La3CuGeS7 in P63, #173 by r2SCAN meta-GGA -> per-axis rms displacement of La atoms from equilibrium at 0 K 0.036 Å, per-axis rms displacement of Cu atoms from equilibrium at 0 K 0.050 Å, per-axis rms displacement of Ge atoms from equilibrium at 0 K 0.040 Å, per-axis rms displacement of S atoms from equilibrium at 0 K 0.052 Å